crystal, space group, functional, total spin moment per formula unit [μB]
As4 Co2 Y9, #127, DFT (PBE), 0.00
As1 F6 H1, #8, r²SCAN+D4, 0.00